DFT results

The (10-10) surface of Sc3PdAl3Si2 (space group P-62m) (5.7 Å film) was studied in r2SCAN meta-GGA, where its work function φ equals 3.5 eV. Within r2SCAN meta-GGA, the (100) surface of La3Ag4Si4 (space group Immm) (ending in La3Ag4Si4 over La3Ag4Si4) is found to have a work function φ of 3.7 eV. the Cu2 Hf1 In1(111) surface (space group No. 225) (In termination above Cu) was studied in r2SCAN meta-GGA, where its work function φ equals 4.4 eV. Within r²SCAN+SOC, the Cu1 La3(100) surface (space group No. 62) (film 3.5 angstroms in thickness) is found to have a work function φ of 2.7 eV. Within r2SCAN meta-GGA, the Cu1 Mg2(001) surface (space group No. 70) (a half layer of Mg termination above Mg) is found to have a work function φ of 3.6 eV. Within r2SCAN meta-GGA, the (110) surface of NdCr4Al8 (space group I4/mmm) (ending in 2 Al over 2 Al and NdCr2) is found to have a work function φ of 4.5 eV. the Al2 Ni1 O1 Ti3(100) surface (space group No. 227) (a half layer of Ti termination above Ti) was studied in r2SCAN meta-GGA, where its work function φ equals 3.5 eV. the Ge2 Zr5(311) surface (space group No. 15) was studied in r2SCAN meta-GGA, where its work function φ equals 3.9 eV. Within r2SCAN meta-GGA, the (101) surface of LaZn2Al2 (space group I4/mmm) (ending in Zn over Al) is found to have a work function φ of 4.4 eV. The (110) surface of V10Co (space group C2/m) (7.7 Å film) was studied in r2SCAN meta-GGA, where its work function φ equals 4.0 eV. the Pd1 Ti2 V1(100) surface (space group No. 123) (VPd termination above 2 Ti) was studied in r2SCAN meta-GGA, where its work function φ equals 3.8 eV. Within r2SCAN meta-GGA, the Au1 Ge1 Y1(0001) surface (space group No. 186) (a half layer of Y termination above Au) is found to have a work function φ of 2.4 eV. the Ca1 O2 Sc1(0001) surface (space group No. 166) was studied in r2SCAN meta-GGA, where its work function φ equals 3.5 eV. the Ir1 Nb1(101) surface (space group No. 123) (film 6.9 angstroms in thickness) was studied in HSE06 hybrid DFT (remark: doubtful: the cells may differ in a second way, such as a distortion that only some of them made, so their differences needn't come from the stated change), where its work function φ equals 4.4 eV. Within r2SCAN meta-GGA, the Al4 Fe3 Mn2(107) surface (space group No. 139) is found to have a work function φ of 4.5 eV. Within r2SCAN meta-GGA, the La1 Mg1 Pt1(11-20) surface (space group No. 189) (a half layer of Mg termination above 2 Mg) is found to have a work function φ of 3.3 eV.